Simulation summary

We ran HSE on Nb3GaC2 [P63/mmc] and found that its cell volume V (12 atoms) is 157.9 Å³.

We ran HSE on AgAl2PS6 [Fdd2] and found that its unit cell volume (Z = 8) is 1822 Å³.

When Rb2SF6 [P-3m1] is calculated with r²SCAN, the unit cell volume is 143.4 Å³ and the number of formula units Z is 1.

We ran GGA-PBE on lanthanum manganese germanide (LaMn2Ge2) [I4/mmm] and found that its volume of the conventional unit cell (10 atoms) is 183.0 Å³.

When ZrTi4Zn [P4/mmm] is calculated with r²SCAN, the cell volume (Z = 1) is 106.1 Å³.

When Cs2K3AuO2Te [P-4m2] is calculated with HSE, the unit cell volume (9 atoms) is 307.8 Å³.

When lithium silver sulfide (LiAgS) [F-43m] is calculated with PET-OMAD-S (machine-learned potential), the unit-cell volume (Z = 4) is 204.5 Å³.

When barium gold aluminum germanide (BaAuAl2Ge) [I4mm] is calculated with GGA-PBEsol, the conventional cell volume (10 atoms) is 218.0 Å³ and the volume per atom is 21.80 Å³.

We ran GGA-PBEsol on Ta3MnRu2 [P4/mmm] and found that its unit-cell volume is 89.72 Å³ and its number of formula units Z is 1.

When Ba2F2ClI [P4mm] is calculated with GGA-PBEsol, the unit cell volume is 157.0 Å³ and the number of atoms in the cell is 6.

We ran r²SCAN on calcium yttrium selenide (CaY4Se5) [R-3m] and found that its unit cell volume (hexagonal axes) is 728.4 Å³ and its number of formula units Z is 3.

When BaTa2O6 [P-31m] is calculated with r²SCAN, the unit-cell volume (9 atoms) is 141.2 Å³ and the volume per atom is 15.69 Å³.